At the MACE-MPA-0 (machine-learned potential) level, Ta2MoCo in P4/mmm shows a unit-cell volume (Z = 1) of 62.20 Å³.
At the r²SCAN level, La2S2Te in Immm shows a unit-cell volume of 362.1 Å³ and a number of atoms in the cell of 10.
According to r²SCAN, Au2Ag3 in I4/mmm has a unit-cell volume (Z = 2) of 173.8 Å³ and a volume per atom of 17.38 Å³.
According to SevenNet-0 (machine-learned potential), CdSr2PtO5 in Immm has a unit-cell volume of 273.1 Å³ and a number of atoms in the cell of 18.
According to HSE06, MgCu2SiS2Se2 in Fmm2 has a unit-cell volume of 655.7 Å³ and a number of atoms in the cell of 32.
At the PBE+D3(BJ) level, Sb4Se3S3 in C2/m shows a unit-cell volume (20 atoms) of 500.9 Å³.
At the r²SCAN+D4 level, YCl3 in Cmcm shows a unit-cell volume of 386.4 Å³ and a number of formula units Z of 4.
According to r²SCAN, Mg3BN3 in P4/mmm has a unit-cell volume (Z = 1) of 74.64 Å³.